Calculated properties

Compound & Space group & Functional & Phonon-limited resistivity at 300 K along the best direction in r2SCAN, with any correction for spin-orbit coupling [μΩ cm] \\
\hline
NdCoGa5 & P4/mmm & r²SCAN & 13.69 \\